r2SCAN+rVV10 gives Pu₂Ac₅S₁₂ [C2/m] a net moment of 1.00 μB/formula unit. rSCAN predicts that CrLiS₂ [C2/m] has a net moment of 0.00 μB/formula unit. r2SCAN+rVV10 predicts that copper(II) chloride [Pnnm] has a net moment of 0.00 μB/formula unit. r2SCAN+rVV10 predicts that Hg₃AgTlS₄ [C2] has a net moment of 0.00 μB/formula unit. r²SCAN predicts that Al₃CrZr₂ [R3̄m] has a net moment of 0.00 μB/formula unit. GGA-PBE gives Bi₃Na₇ [I4/m] a net moment of 0.00 μB/formula unit. GGA-PBEsol gives TaTiN₃ [Cmcm] a net moment of 0.00 μB/formula unit. r2SCAN+U+rVV10 gives CdI2-type vanadium diiodide a net moment of 0.00 μB/formula unit. r2SCAN+U predicts that MnCoBa₂O₆ [Cmc2₁] has a net moment of 0.00 μB/formula unit. PBE+U gives FeCu₃Rb₄F₁₂ [Amm2] (remark: another spin order may be lower) a net moment of 4.02 μB/formula unit. r2SCAN+U gives VSrO₃ [I4/mcm] a net moment of 0.00 μB/formula unit. TM gives Ti2Co6B [Fm-3m] a net moment of 2.88 μB/formula unit.